First-principles data

crystal; symmetry; functional; theoretical minimum vertical band gap in the presence of SOC [eV]
PbPtS2O8; C2/m, No. 12; r2SCAN; 2.18
Hg2AgBr5; Cm, No. 8; r2SCAN+rVV10; 1.67
CsAcGeO4; P21/m; r2SCAN; 4.35
K2GeTe3; P-1, No. 2; r2SCAN+rVV10; 1.14
TaLaSr2O6; P21/c, No. 14; r2SCAN; 4.42
AuLaSrTe3; Pnma, No. 62; r2SCAN+rVV10; 1.00
BiSO4F; Pnma, No. 62; r2SCAN; 3.56
RuTeSe; P213, No. 198; r2SCAN; 0.77
MgNaKTe2; I-4m2, No. 119; r2SCAN+rVV10; 2.30
TaScBa2S6; R-3m, No. 166; r2SCAN; 0.43
RaTiAs2O8; C2/m, No. 12; r2SCAN; 3.11
Ga2HgO4; Fd-3m, No. 227; r2SCAN; 1.08
TlHgInI2; P21/m; r2SCAN+rVV10; 1.57
CuKTeBr6; C2, No. 5; r2SCAN+rVV10; 1.08
Ca6AsP2I3; C2/m, No. 12; r2SCAN+rVV10; 2.11
SnCd3S2F6; C2/m, No. 12; r2SCAN; 2.32